Calculated properties

InSbS$_{3}$ [P2$_{1}$/m]
functional: r2SCAN+rVV10
unit cell volume: 266.2 Å³
number of formula units Z: 2

KBa$_{2}$Ta$_{3}$O$_{9}$ [P-3m1]
functional: PBEsol
unit cell volume (15 atoms): 198.8 Å³

AsSbSeTe$_{2}$ [Imm2]
functional: PBE
unit cell volume (20 atoms): 567.9 Å³

Ag$_{2}$CdGeSeTe$_{3}$ [Cm]
functional: optB88-vdW
unit cell volume (16 atoms): 514.1 Å³

K4TiSiAs4 [I222]
functional: r2SCAN+rVV10
unit cell volume (Z = 2): 584.6 Å³

thortveitite-type Y$_{2}$Si$_{2}$O$_{7}$
functional: PET-MAD-S 1.6+D3(BJ) (machine-learned potential)
unit cell volume (Z = 2): 284.6 Å³
volume per atom: 12.94 Å³

Al$_{28}$SnC$_{20}$ [R-3]
functional: r2SCAN
unit cell volume (hexagonal axes): 1758 Å³
number of formula units Z: 3

La2CoTiS5 [P4mm]
functional: r2SCAN+rVV10
unit cell volume (9 atoms): 195.8 Å³
volume per atom: 21.76 Å³

YPa3Pt4 [P-1]
functional: r2SCAN
unit cell volume (Z = 2): 354.4 Å³

Cd$_{4}$Hg$_{4}$Se$_{2}$TeS$_{5}$ [Cm]
functional: r2SCAN
unit cell volume (32 atoms): 888.1 Å³

TaNbVN$_{3}$ [P3]
functional: PBEsol
unit cell volume: 125.7 Å³
number of formula units Z: 2
volume per atom: 10.48 Å³

RhNiZnGa [F-43m]
functional: PBEsol
unit cell volume: 200.4 Å³
number of atoms in the cell: 16

Al$_{3}$As$_{2}$Sb [Imm2]
functional: SCAN+rVV10
unit cell volume: 296.8 Å³
number of atoms in the cell: 12

U$_{2}$O$_{2}$Cl$_{5}$ [Cmmm]
functional: PBEsol
unit cell volume: 464.7 Å³
number of formula units Z: 2
volume per atom: 25.81 Å³

Pd$_{2}$GaSn [Pmn2$_{1}$]
functional: r2SCAN
unit cell volume: 140.6 Å³
number of atoms in the cell: 8

LiAg3HfSe4 [P-43m]
functional: TM
unit cell volume (9 atoms): 226.3 Å³